Computed values

Task: estimate the HSE06 result for orthorhombic NaLiFeCl4 [Imma].
Answer: calculated least direct gap 3.71 eV

Task: estimate the r2SCAN result for a (100)-oriented cubic CaIn surface [Pm-3m] (outermost layer In, subsurface Ca).
Answer: work function 4.06 eV

Q: What does r2SCAN+DMFT at 600 K with no U on the anions give for Ni3(AsO4)2 [Cmce]?
A: The photon energy at which an insulator's absorption reaches 5 per μm by DMFT is 3.9 eV, the solar absorptance of a 200 nm film by DMFT is 1.3 %, the absorption coefficient at 633 nm by DMFT is 0.0 per μm, the reflectance at 633 nm by DMFT is 11 % and the gap of the paramagnet in DMFT's optics is 2.7 eV.

Task: estimate the r2SCAN0 result for Ba3Y2O6 [I4/mmm].
Answer: formation energy -3.25 eV per atom

Q: What does r2SCAN+U give for trigonal AgNiFeF6 [P-31c]?
A: The hole mass (in the ab plane) is 9.5 m_e and the hole mass (along c) is 5.9 m_e.

Q: What does r2SCAN give for a (100)-oriented orthorhombic Ca2Cu3O5 surface [Cmmm] (outermost layer Ca2Cu3O5, subsurface Ca2Cu3O5)?
A: The empty surface states below conduction bottom is 0.21 eV and the tensile surface stress averaged over directions is 2.6 N/m.

Q: What does r2SCAN give for Tl3SO3F3 [R3]?
A: The onset of strong absorption (10 per μm) is 2.478 eV, the reflectance at 589 nm is 11.87 %, the refractive index at 589 nm is 2.051, the extinction coefficient at 589 nm is 0.000, the refractive index at 193 nm is 1.988 and the extinction coefficient at 193 nm is 0.649.

Q: What does r2SCAN+rVV10 with HSE06 band edges give for a N atom occupying a S lattice site in monoclinic Ag2HgSnTe2S2 [C2]?
A: The transition level above valence band (0/-1) is 0.11 eV and the transition level below conduction band (0/-1) is 0.54 eV.

Q: What does r2SCAN give for Pb2Fe2OS2F2 [I4/mmm] (at 4 GPa)?
A: The change in volume is -4.271 %.

Task: estimate the r2SCAN result for monoclinic Sr2Cu2In3 [C2/m].
Answer: colour CIELAB (L*) 82, colour CIELAB (a*) 4, colour CIELAB (b*) 8 and colour CIELAB (C*) 8

Task: estimate the r2SCAN result for hexagonal Nb5Pt3O [P6_3/mcm].
Answer: plasma frequency 2.84 eV, rms Fermi velocity 2.57 ×10⁵ m/s, resistivity times mean free path 19.1 ×10⁻¹⁶ Ω m², lowest plasma frequency 1.97 eV, highest plasma frequency 4.05 eV and resistivity times mean free path along best axis 11.6 ×10⁻¹⁶ Ω m²

Task: estimate the r2SCAN result for a crystalline Hf3TaC4/a-HfSiO4 stack, interfacial oxygen 7 nm⁻² (remark: a learned potential made the glass).
Answer: work function of the parted electrode 4.758 eV

Task: estimate the r2SCAN result for rhombohedral KAg3GaTa3O12 [R-3m].
Answer: largest atomic moment 0.23 μB, magnetisation 0.08 T, size of the spin polarisation at Fermi level 100 % and lead of parallel spins over the best other order 13 meV per magnetic atom

Task: estimate the r2SCAN result for cubic MnCoRhZn [F-43m].
Answer: wavelength (dip in reflectance) 480 nm and reflectance (dip in reflectance) 52 %

Task: estimate the r2SCAN result for rhombohedral Ca2Pd3Ga [R-3m].
Answer: bulk modulus 95 GPa

Task: estimate the r2SCAN result for tetragonal Ti2Pd2In [P4/mbm].
Answer: calculated band gap 0.00 eV

Task: estimate the r2SCAN result for orthorhombic MgZnF4 [Pnc2].
Answer: strongest infrared line 431 cm-1, strongest infrared line's intensity 311 km/mol, total infrared intensity 1496 km/mol and highest polar longitudinal frequency 580 cm-1

Task: estimate the r2SCAN+rVV10 result for orthorhombic Ga(NH3)F3 [Aem2].
Answer: nearest neighbours (N–H) 1.02 Å and nearest neighbours (Ga–F) 1.84 Å

Q: What does r2SCAN give for orthorhombic HfZr2Cu4Si4 [Immm]?
A: The resistivity times mean free path along worst axis is 22.9 ×10⁻¹⁶ Ω m².

Q: What does r2SCAN give for MgZrO3 [R-3]?
A: The shear modulus is 77 GPa and the Young's modulus is 198 GPa.

Task: estimate the WC result for tetragonal CaScAs [P4/nmm].
Answer: volume 22.9 Å³ per atom

Task: estimate the LDA result for orthorhombic CrRhNi2 [F222] (+2.4% biaxial strain in the (001) plane, other dimensions held).
Answer: magnetic moment 0.00 μB per atom

Task: estimate the r2SCAN result for Ni4Ga3Ge [R3].
Answer: elastic constant (C15) -3.9 GPa

Q: What does r2SCAN give for cubic Fr2TiCl6 [Fm-3m]?
A: The static dielectric constant is 5.9.

Task: estimate the LDA result for a (010)-oriented orthorhombic Cs2PdTe2 surface [Immm] (8.2 Å film).
Answer: surface ionization energy 3.63 eV

Q: What does r2SCAN+rVV10 give for orthorhombic La2AuInTe5 [Cmc2_1]?
A: The gap slope with pressure is 22.5 meV/GPa, the calculated gap slope with log volume is -1.09 eV, the calculated least direct gap slope with log volume is -1.11 eV and the hydrostatic bulk modulus is 48.7 GPa.

Q: What does r2SCAN give for tetragonal Fe2Ir3Zn [P4/mmm]?
A: The mean interband ε2 from 800 to 2500 nm is 19.

Task: estimate the LDA result for rhombohedral VInO2 [R-3m].
Answer: calculated band gap 0.00 eV

Q: What does r2SCAN+U+rVV10 give for NH4Ni(HCO2)Cl2 [C2/c]?
A: The elastic constant (C11) is 25.4 GPa, the elastic constant (C12) is 26.8 GPa, the elastic constant (C13) is 20.1 GPa, the elastic constant (C22) is 47.7 GPa, the elastic constant (C23) is 25.4 GPa and the elastic constant (C33) is 94.0 GPa.

Q: What does r2SCAN+U give for gillespite-type SrCrSi4O10 (at 300 K)?
A: The frequency below which heat is carried in 100 nm grains (90%) is 536 cm-1.

Task: estimate the r2SCAN result for tetragonal CsBa2Mn2H11 [I4/mmm].
Answer: states at the Fermi level per eV per atom of its element (Ba 5d) 0.22, states at the Fermi level per eV per atom of its element (Mn 3d) 0.22 and states at the Fermi level per eV per atom of its element (H 1s) 0.046

Q: What does r2SCAN with HSE06 band edges give for an interstitial H atom in orthorhombic YMoB4 [Pbam] (in the growth that favours it most)?
A: The formation energy with Fermi level at valence band top (charge +1) is 1.21 eV and the formation energy with Fermi level at valence band top (charge 0) is 1.73 eV.